r2SCAN+rVV10 predicts that wurtzite zinc(II) selenide has a volume of the unit cell of 89.80 Å³ and a number of atoms in the cell of 4.
r2SCAN meta-GGA gives NiZnSi [P4/nmm] a volume of the unit cell (Z = 2) of 79.02 Å³.